DFT results

At the HSE06 level, InNaTe$_{2}$ [I4/mcm, tetragonal] shows a unit cell volume (16 atoms) of 505.6 Å³.

According to r2SCAN, TiCeGe [P4/nmm, tetragonal] (remark: doubtful) has a volume of the unit cell of 136.4 Å³ and a number of formula units Z of 2.

According to HSE06, aragonite (CaCO$_{3}$) has a volume of the conventional unit cell of 228.2 Å³ and a number of formula units Z of 4.

At the r2SCAN+D3(BJ) level, TiZrHf$_{4}$S$_{2}$Se$_{10}$ [P1, triclinic] shows a conventional cell volume of 435.4 Å³ and a number of atoms in the cell of 18.

At the PBEsol level, SnTa$_{2}$O$_{6}$ [C2/m, monoclinic] shows a unit cell volume of 258.6 Å³ and a number of atoms in the cell of 18.

According to r2SCAN, RhAsO$_{4}$ [Cmcm, orthorhombic] has a unit-cell volume (24 atoms) of 273.8 Å³ and a volume per atom of 11.41 Å³.

According to WC, rutile VO2 [P42/mnm] has a unit cell volume of 57.65 Å³, a number of formula units Z of 2 and a volume per atom of 9.609 Å³.

At the r2SCAN level, GaMg$_{2}$F$_{7}$ [P4$_{2}$/mnm, tetragonal] shows a unit cell volume (Z = 4) of 451.2 Å³.

According to PBEsol, In2GaNAs2 [P3m1] has a volume of the conventional unit cell (Z = 1) of 136.2 Å³ and a volume per atom of 22.70 Å³.

According to revTPSS, β-Nb$_{3}$Br$_{8}$ (remark: it relaxed far from the starting structure) has a unit cell volume (hexagonal axes, 66 atoms) of 1883 Å³.

At the PBEsol level, CoIr$_{5}$ [P2/m, monoclinic] shows a cell volume of 80.87 Å³, a number of atoms in the cell of 6 and a volume per atom of 13.48 Å³.

According to HSE06+D3, Cd4ZnTe5 [R3m] has a unit cell volume (hexagonal axes, 30 atoms) of 967.8 Å³ and a volume per atom of 32.26 Å³.